First-principles data

Ba3Nb2Mo2O12 (C2/c), double counting: following, bands: r2scan, kelvin: 600; r2SCAN+DMFT at 600 K; percentage of magnetic-ion-derived states at the poorer edge of the DMFT gap E$_g$, reported as 0 if E$_g$ is zero or set by a wide band: 0.00 %
Ir1 Si1 V6 (Pm$\bar{3}$); r2SCAN+DMFT at 600 K with a fixed double counting; percentage of magnetic-ion-derived states at the poorer edge of the DMFT gap E$_g$, reported as 0 if E$_g$ is zero or set by a wide band: 0.00 %
In1 S4 Ti2 (Fd$\bar{3}$m), double counting: fixed, bands: pbesol, kelvin: 600; PBEsol+DMFT at 600 K with a fixed double counting; percentage of magnetic-ion-derived states at the poorer edge of the DMFT gap E$_g$, reported as 0 if E$_g$ is zero or set by a wide band: 0.00 %
Co1 Pd5 Ti2 (Cmcm), double counting: fixed, bands: pbesol, kelvin: 600; PBEsol+DMFT at 600 K with a fixed double counting; percentage of magnetic-ion-derived states at the poorer edge of the DMFT gap E$_g$, reported as 0 if E$_g$ is zero or set by a wide band: 0.00 %
CoRhBi (I-4m2), double counting: fixed, bands: r2scan, kelvin: 600; r2SCAN+DMFT at 600 K with a fixed double counting; percentage of magnetic-ion-derived states at the poorer edge of the DMFT gap E$_g$, reported as 0 if E$_g$ is zero or set by a wide band: 0.00 %
Ge1 O6 Ru1 Y1 (P$\bar{3}$1c), double counting: following, bands: pbesol, kelvin: 600; PBEsol+DMFT at 600 K; percentage of magnetic-ion-derived states at the poorer edge of the DMFT gap E$_g$, reported as 0 if E$_g$ is zero or set by a wide band: 51 %
FeAl (P4/mmm); r2SCAN+DMFT at 600 K with a fixed double counting; percentage of magnetic-ion-derived states at the poorer edge of the DMFT gap E$_g$, reported as 0 if E$_g$ is zero or set by a wide band: 0.00 %
pyrochlore La$_2$Mo$_2$O$_7$, double counting: following, bands: r2scan, kelvin: 600; r2SCAN+DMFT at 600 K; percentage of magnetic-ion-derived states at the poorer edge of the DMFT gap E$_g$, reported as 0 if E$_g$ is zero or set by a wide band: 0.00 %
Ge2 Ru3 V1 (P$\bar{3}$m1), double counting: fixed, bands: r2scan, kelvin: 600; r2SCAN+DMFT at 600 K with a fixed double counting; percentage of magnetic-ion-derived states at the poorer edge of the DMFT gap E$_g$, reported as 0 if E$_g$ is zero or set by a wide band: 0.00 %
cubic SrTcO$_3$, j: 0.38, double counting: following, bands: pbesol, kelvin: 600; PBEsol+DMFT at 600 K with J = 0.38 eV; percentage of magnetic-ion-derived states at the poorer edge of the DMFT gap E$_g$, reported as 0 if E$_g$ is zero or set by a wide band: 0.00 %
Co1 N8 Ti7 (Fm$\bar{3}$m), double counting: fixed, bands: pbesol, kelvin: 600; PBEsol+DMFT at 600 K with a fixed double counting; percentage of magnetic-ion-derived states at the poorer edge of the DMFT gap E$_g$, reported as 0 if E$_g$ is zero or set by a wide band: 0.00 %
Cu1 O3 Si1 (Cmc2$_1$); PBEsol+DMFT at 600 K; percentage of magnetic-ion-derived states at the poorer edge of the DMFT gap E$_g$, reported as 0 if E$_g$ is zero or set by a wide band: 44 %
cuprokalininite (CuCr$_2$S$_4$), double counting: following, bands: pbesol, kelvin: 600; PBEsol+DMFT at 600 K; percentage of magnetic-ion-derived states at the poorer edge of the DMFT gap E$_g$, reported as 0 if E$_g$ is zero or set by a wide band: 0.00 %
Co3Al2 (I4/mmm), double counting: fixed, bands: r2scan, kelvin: 600; r2SCAN+DMFT at 600 K with a fixed double counting; percentage of magnetic-ion-derived states at the poorer edge of the DMFT gap E$_g$, reported as 0 if E$_g$ is zero or set by a wide band: 0.00 %
Co1 Fe1 Si1 (Pnma); PBEsol+DMFT at 600 K with a fixed double counting; percentage of magnetic-ion-derived states at the poorer edge of the DMFT gap E$_g$, reported as 0 if E$_g$ is zero or set by a wide band: 0.00 %
Al5 Cu4 O10 Pd1 (R$\bar{3}$m); PBEsol+DMFT at 600 K; percentage of magnetic-ion-derived states at the poorer edge of the DMFT gap E$_g$, reported as 0 if E$_g$ is zero or set by a wide band: 0.00 %
Li2NbV4Mo7N16 (Amm2), double counting: following, bands: r2scan, kelvin: 600; r2SCAN+DMFT at 600 K; percentage of magnetic-ion-derived states at the poorer edge of the DMFT gap E$_g$, reported as 0 if E$_g$ is zero or set by a wide band: 0.00 %
Ga3 Os1 Y2 (Cm), double counting: fixed, bands: pbesol, kelvin: 600; PBEsol+DMFT at 600 K with a fixed double counting; percentage of magnetic-ion-derived states at the poorer edge of the DMFT gap E$_g$, reported as 0 if E$_g$ is zero or set by a wide band: 0.00 %